Within r2SCAN meta-GGA, C$_{14}$H$_{17}$N$_{3}$O$_{2}$ in P$\bar{1}$ is found to have a non-SOC r2SCAN band gap of 2.83 eV.

the Y$_{2}$C (0001)/Li$_{2}$O (111) interface was studied in r²SCAN+rVV10, where its shortest nearest-neighbor distance across the interface equals 3.67 Å and its potential step due to the interface dipole equals 1.14 eV.

A Pb-for-Ta substitution (Pb$_{Ta}$) in 2H-tantalum diselenide (12.5% Pb doping) was studied in r²SCAN+D3(BJ), where its lattice parameter a equals 3.513 Å, its c-axis lattice parameter equals 13.01 Å, its mean dopant-site bond length (CN = 6) equals 2.820 Å and its atomic volume change ΔΩ/Ω$_{0}$ equals 4.101 %.

Within GLLB-SC, HfSi5N8 in I-4 is found to have a computed bandgap of 5.78 eV.

Within r²SCAN+rVV10, silicon diselenide in I$\bar{4}$2d is found to have a lattice vibrational free energy at 50 K of 40 meV atom⁻¹, a lattice vibrational free energy at 100 K of 36 meV atom⁻¹, a lattice vibrational free energy at 200 K of 17 meV atom⁻¹, a lattice vibrational free energy at 298 K of -11 meV atom⁻¹, a lattice vibrational free energy at 600 K of -139 meV atom⁻¹ and a lattice vibrational free energy at 1000 K of -366 meV atom⁻¹.

Rb2Zn2F7 in Cmmm was studied in r2SCAN meta-GGA, where its modulus of the zinc nuclear quadrupole coupling e²Qq/h equals 6.46 MHz and its highest-frequency Zn NQR line equals 1.80 MHz.

Within HSE06 hybrid DFT, LiYAuAl in F-43m is found to have a computed bandgap of 0.41 eV.

Bi vacancy in Bi2TeO6 in Cmce was studied in r²SCAN with HSE06 band edges (remark: further charges may be stable; By its imaginary polar vibration the perfect crystal would distort at 0 K, and these numbers are for the undistorted form), where its (2+/+) charge transition level above the VBM equals 0.97 eV, its (2+/+) charge transition level below the CBM equals 1.87 eV, its (+/3−) charge transition level above the VBM equals 1.24 eV and its (+/3−) charge transition level below the CBM equals 1.60 eV.

HfTl$_{2}$Te$_{3}$O$_{12}$ in R$\bar{3}$m was studied in HSE06 hybrid DFT, where its computed bandgap equals 3.53 eV.

the Mo (110)–C (0001) (graphite structure) interface was studied in r²SCAN+rVV10 (remark: this method failed its lab check), where its interfacial cleavage energy equals 1.02 J/m², its W$_{ad}$ (capped at 2γ_metal) equals 1.02 J/m² and its wetting angle equals 134 °.

Within r2SCAN meta-GGA, Dy11In6Si4 in I4/mmm is found to have a d$_{NN}$(Dy–Si) of 2.80 Å, a NN In–In separation of 2.93 Å and a d$_{NN}$(Dy–In) of 3.07 Å.

Within r2SCAN meta-GGA, MnFe6P4 in P-6m2 is found to have a slope of ln(magnetic moment) vs. ln(volume) of 1.85 and a bulk modulus of 136 GPa.

P-type conduction in silver yttrium molybdate in C2/m was studied in HSE06 + SOC, where its thermopower at room temperature for a doping level of 1e+18 cm⁻³ equals 679 μV/K, its thermopower at room temperature for a doping level of 1e+19 cm⁻³ equals 480 μV/K, its thermopower at room temperature for a doping level of 1e+20 cm⁻³ equals 282 μV/K and its thermopower at room temperature for a doping level of 1e+21 cm⁻³ equals 92 μV/K.

P-type conduction in strontium hexahydroxozincate in P2$_{1}$/c was studied in r²SCAN + SOC (remark: The holes are so heavy that they may hop rather than move in bands, which the calculation assumes), where its maximum power factor per unit relaxation time (PF/τ) at room temperature equals 7.1 ×10¹⁰ W/(m K² s).

A F-for-S substitution (F$_{S}$) in Ba$_{2}$SeS in R$\bar{3}$m was studied in r²SCAN+rVV10 with HSE06 band edges (remark: further charges may be stable), where its (+/0) charge transition level above the VBM equals 2.87 eV and its (+/0) charge transition level below the CBM equals 0.04 eV.

Within r²SCAN+rVV10, Pd$_{3}$Cs$_{2}$Se$_{4}$ in Fmmm is found to have a centroid of the Cs-projected phonon DOS of 57 1/cm, a centroid of the Pd-projected phonon DOS of 145 1/cm and a centroid of the Se-projected phonon DOS of 151 1/cm.